| formula | symmetry | functional | result |
|---|---|---|---|
| Ni₃IrO₄ | Pm3̄m, #221 | DFT (r2SCAN) | conventional cell volume (Z = 1) 78.00 Å³; volume per atom 9.750 Å³ |
| Nb₂MoO₈ | Cmm2, #35 | PET-OMAD-S (machine-learned potential) | conventional cell volume (22 atoms) 307.1 Å³ |